DFT results

crystal & symmetry & functional & result \\
\hline
Ti2TaSi2 & P4/mbm & r2SCAN meta-GGA & unit cell volume 152.0 Å³; number of atoms in the cell 10 \\
trigonal ZrLaSbO$_{6}$ & P312 & GGA-PBE & unit cell volume (9 atoms) 133.6 Å³ \\